Computed values

When SnTe2 (R-3m) is calculated with r2SCAN+rVV10, the unit-cell volume (hexagonal axes) is 568.4 Å³ and the number of formula units Z is 6.
When Ag6Ga4Al2Se9S3 (P1) is calculated with PBEsol, the unit-cell volume (24 atoms) is 557.7 Å³.